Computed values

| Crystal | Space group | Method | Spectral reflectance R(λ) at 450 nm [%] | Spectral reflectance R(λ) at 550 nm [%] | Spectral reflectance R(λ) at 633 nm [%] | Spectral reflectance R(λ) at 650 nm [%] |
|---|---|---|---|---|---|---|
| AgZn7Al4 | P-3m1 | r2SCAN | 81 | 87 | 87 | 87 |